Simulation summary

We ran DFT-r2SCAN on LaO$_2$SeY (space group P2$_1$/m) and found that its nearest-neighbour Y–O distance is 2.22 Å, its nearest-neighbour La–O distance is 2.34 Å and its nearest-neighbour Y–Se distance is 2.97 Å.
We ran DFT-r2SCAN on a Ta$_3$Tl/a-SiO$_2$ gate stack (remark: a learned potential made the glass) and found that its effective work function (EWF) is 3.982 eV, its metal work function after separation from the dielectric is 4.159 eV and its unrelaxed work of separation is 0.643 J/m².
We ran r²SCAN with HSE06 band edges on As$_2$SrZn$_2$ (space group P$\bar{3}$m1) and found that its p-type pinning level above the valence band edge is -0.94 eV and its depth of the n-type pinning level below E$_C$ is 0.01 eV.
We ran r²SCAN+U on CoHO$_5$PZn (space group P$\bar{1}$) and found that its magnetic moment is 0.00 μB/atom.